DFT results

## TaNb6Ru7 intermetallic in C2/m, no. 12
PET-OMat-S (machine-learned potential) results
volume of the unit cell: 452.1 Å³
number of formula units Z: 2
volume per atom: 16.15 Å³

## Sn2GeSi5 in P1, no. 1
PET-MAD-S 1.6 (machine-learned potential) results
unit cell volume: 382.8 Å³
number of formula units Z: 2

## Mg3HgTi4N8 in P1
r2SCAN results
cell volume V: 206.3 Å³
number of formula units Z: 1

## Ba2(SO4)2·H2O in P21/m
r2SCAN results
volume of the conventional unit cell (Z = 2): 411.6 Å³

## barium strontium mercury germanide (BaSrHgGe) in F-43m, no. 216
r2SCAN results
unit cell volume (16 atoms): 513.5 Å³

## Ga4Al3As6Sb in I-4m2
PBEsol results
volume of the conventional unit cell (28 atoms): 662.3 Å³

## lanthanum ferrite perovskite in Pnma, no. 62
r²SCAN+U results
volume of the unit cell: 244.4 Å³
number of formula units Z: 4

## La2CdO2 in Fmmm
vdW-DF2 results
volume of the conventional unit cell: 493.0 Å³
number of atoms in the cell: 20

## Nb3MoW2Ru3Ni3 in P-1, no. 2
SevenNet-l3i5 (machine-learned potential) results
remark: doubtful: it relaxed to a cell whose proportions differ from the given one's by over 8%
unit-cell volume (Z = 1): 178.2 Å³

## ZrS2 (zirconium disulfide) in P21/c, no. 14
GFN1-xTB (tight binding) results
conventional cell volume (12 atoms): 253.1 Å³

## LaAgSb2 in P4/nmm
r²SCAN+rVV10 results
unit cell volume (8 atoms): 211.4 Å³
volume per atom: 26.42 Å³

## Ta5Al in Cmmm
r2SCAN results
cell volume V (12 atoms): 212.2 Å³
volume per atom: 17.69 Å³

## praseodymium protactinium oxide (PrPaO4) in I41/amd, no. 141
r2SCAN results
unit cell volume (Z = 4): 331.7 Å³

## MgTiOsIr in F-43m
r2SCAN results
unit-cell volume: 233.9 Å³
number of atoms in the cell: 16

## iridium platinum silicide (IrPt3Si4) in Pm, no. 6
PBE results
unit cell volume (Z = 1): 120.7 Å³

## FePSe in Pmn21
r2SCAN results
unit cell volume (6 atoms): 89.25 Å³

## SbNO in P21/c
PBEsol results
unit-cell volume: 142.6 Å³
number of formula units Z: 4

## KTlH2F4 in I422, no. 97
r²SCAN+SOC results
cell volume (Z = 2): 230.5 Å³
volume per atom: 14.40 Å³

## ordered PbGe0.5Si1.5N4 in Pm, no. 6
PET-OMat-S (machine-learned potential) results
unit-cell volume (14 atoms): 184.9 Å³

## ScNiRh4In2 intermetallic in P4/mmm, no. 123
r2SCAN results
unit cell volume (8 atoms): 123.3 Å³

## CuTaN2 (copper tantalum nitride) in P4/mmm, no. 123
PBEsol results
unit cell volume: 39.56 Å³
number of formula units Z: 1

## LiMgIn2 intermetallic in F-43m, no. 216
PET-MAD-S 1.6 (machine-learned potential) results
unit cell volume: 352.9 Å³
number of formula units Z: 4

## SrNi2(AsO4)2 in R-3
r²SCAN+U results
unit cell volume (hexagonal axes, Z = 3): 471.1 Å³

## Y3AcBi8Ta4O28 in P2/m
r²SCANh results
volume of the conventional unit cell: 646.8 Å³
number of formula units Z: 1
volume per atom: 14.70 Å³

## strontium aluminum arsenide (Sr14Al8As3) in R-3, no. 148
r2SCAN results
unit cell volume (hexagonal axes): 4899 Å³
number of formula units Z: 6
volume per atom: 32.66 Å³

## cesium potassium cadmium phosphide (CsKCd2P2) in P-3m1, no. 164
TM results
volume of the conventional unit cell: 175.1 Å³
number of formula units Z: 1

## GeSiO4 in P2221
r²SCAN+rVV10 results
cell volume: 177.2 Å³
number of atoms in the cell: 12

## AlAsO4 (aluminum arsenate) in C2221, no. 20
HSE06 results
unit-cell volume: 387.1 Å³
number of formula units Z: 4
volume per atom: 16.13 Å³

## Sr4Ta2O9 in P-3c1
r²SCAN+rVV10 results
unit cell volume (Z = 2): 452.7 Å³

## NaLa2TlSe2S2 in P2/m
PBEsol results
unit cell volume (Z = 1): 227.3 Å³
volume per atom: 28.42 Å³

## ordered Al0.25In0.75N in P-43m, no. 215
PET-OMat-S (machine-learned potential) results
unit-cell volume: 116.3 Å³
number of atoms in the cell: 8

## pyrophanite (manganese titanate)
HSE06+D3 results
remark: D3 may have made this false
volume of the unit cell (hexagonal axes): 317.7 Å³
number of atoms in the cell: 30